Simulation summary

1. Ni2Sc7S2 (Imm2): r2SCAN meta-GGA nickel electric field gradient (Vzz) 5.31 ×10²¹ V/m², asymmetry parameter of the electric field gradient at Ni 0.70, absolute value of eQV_zz/h at the nickel nucleus 20.8 MHz, highest Ni NQR frequency 11.2 MHz